Calculated properties

rev-vdW-DF2 run on ZnCuBa₂ (space group R3m) finished: conventional cell volume (hexagonal axes) = 444.5 Å³, number of formula units Z = 3, volume per atom = 37.04 Å³
LDA run on TaGeSi (space group Fdd2) finished: unit cell volume (Z = 8) = 356.3 Å³, volume per atom = 14.85 Å³
PBEsol run on strontium hexaboride (SrB₆) (space group Pm3̄m) finished: volume of the conventional unit cell (Z = 1) = 72.59 Å³, volume per atom = 10.37 Å³
HSEsol run on nickel germanide (NiGe) (space group P2₁3) finished: volume of the conventional unit cell = 98.50 Å³, number of atoms in the cell = 8